Simulation summary

cubic YMgCu$_4$ in No. 216 by MS2 → magnetic moment 0.00 μB per formula unit
rhombohedral FeHfO$_3$ in No. 148 by HSE06 → total magnetic moment 4.0 μB per formula unit
monoclinic NaNpCl$_5$ in No. 15 by r²SCAN+rVV10 → total magnetic moment per formula unit 3.00 μB
monoclinic Tm$_2$GeTe$_4$ in No. 3 by r²SCAN+rVV10 (remark: 4f moments left out) → net magnetic moment 0.00 μB/formula unit
hexagonal LuNi$_5$ in No. 191 by revPBE → total magnetic moment 1.34 μB per formula unit
MoSi2-type OsAl$_2$ by r²SCAN+rVV10 → net moment 0.00 μB/formula unit
tetragonal V$_2$Fe$_3$NiZn$_6$ in No. 107 by r2SCAN (remark: doubtful; another spin order may be lower) → total spin moment 8.66 μB/formula unit
rhombohedral MnCdTe$_2$ in No. 160 by mBJ (remark: not the ground state) → total magnetic moment 5.0 μB per formula unit